Calculations on Ta₂Ir₂GaSb (I4̄2d, #122) with r²SCAN yield an absolute value of eQV_zz/h at the gallium nucleus of 3.46 MHz, a highest ν_NQR(Ga) of 1.73 MHz, a principal component of the electric field gradient at the antimony site of 1.37 ×10²¹ V/m², an EFG asymmetry parameter η at the Sb site of 0.00, an absolute value of eQV_zz/h at the antimony nucleus of 18.0 MHz and a highest ν_NQR(Sb) of 5.41 MHz.